Computed values

At the optB88-vdW level, ZrTiTaGe2 in Cmmm, No. 65 shows a unit cell volume (20 atoms) of 352.5 Å³.